Y₂Cr₃O₁₂ (yttrium chromate(VI)) in Fddd by DFT-r2SCAN => ε_∞ 3.74, ionic dielectric constant ε_ion 5.92, index of refraction 1.93, birefringence Δn 0.109, reflectivity below the band gap 0.101, α_el 26.9 Å³ per formula unit
Ba₂MgTiO₅ in Ima2 by r2SCAN+U => ε_∞ 4.08, minimum optical vibrational frequency 71 1/cm, maximum zone-center phonon frequency with LO-TO splitting 767 1/cm, highest principal index of refraction 2.05, largest principal Born effective charge of Ti 5.49 e
Sr₃CaMn₂O₈ in P4mm by DFT-HSE06 => ε_∞ 4.97, index of refraction 2.23, birefringence Δn 0.064, reflectivity below the band gap 0.145, α_el 23.8 Å³ per formula unit
K₂Li₄UO₆ in P-3m1 by DFT-r2SCAN (remark: has imaginary modes) => ε_∞ 3.08, index of refraction 1.75, birefringence Δn 0.027, reflectivity below the band gap 0.075, α_el 17.2 Å³ per formula unit, highest polar LO phonon frequency 716 1/cm
BaAlSi₄O₃N₅ in Cmc2₁ by DFT-HSE06 => ε_∞ 3.37, index of refraction 1.84, birefringence Δn 0.085, reflectivity below the band gap 0.087, α_el 19.0 Å³ per formula unit
Pb₂As₃O₆Br in P2₁/m by DFT-HSE06 => ε_∞ 4.01, index of refraction 2.00, birefringence Δn 0.107, reflectivity below the band gap 0.111, α_el 27.6 Å³ per formula unit
Ba2InAlO5 in P63/mmc by DFT-r2SCAN (remark: has imaginary modes) => ε_∞ 3.53, index of refraction 1.88, birefringence Δn 0.006, reflectivity below the band gap 0.093, α_el 16.0 Å³ per formula unit, highest polar LO phonon frequency 1034 1/cm
Cr₃W(PO₄)₆ in P1 by r2SCAN+U and HSE06 => ε_∞ 4.01, ionic dielectric constant ε_ion 11.0, index of refraction 2.00, birefringence Δn 0.093, reflectivity below the band gap 0.111, α_el 51.3 Å³ per formula unit
alpha-strontium metatantalate by DFT-r2SCAN => ε_∞ 4.47, ionic dielectric constant ε_ion 42.1, index of refraction 2.12, birefringence Δn 0.191, reflectivity below the band gap 0.128, α_el 15.2 Å³ per formula unit
CdBeTe₂ in Pmc2₁ by DFT-HSE06 => ε_∞ 6.99, index of refraction 2.64, birefringence Δn 0.068, reflectivity below the band gap 0.204, α_el 17.8 Å³ per formula unit
Mg₂VN₃ in Cmc2₁ by DFT-HSE06 => ε_∞ 5.39, index of refraction 2.32, birefringence Δn 0.089, reflectivity below the band gap 0.158, α_el 10.2 Å³ per formula unit
BaSr2Te3 in Immm by DFT-HSE06 => ε_∞ 5.29, index of refraction 2.30, birefringence Δn 0.003, reflectivity below the band gap 0.155, α_el 33.0 Å³ per formula unit